Calculated properties

titanium manganese iron boride Ti2Mn5FeB2 (space group P4/mbm, No. 127) by r2SCAN meta-GGA => ΔEf -0.29 eV/atom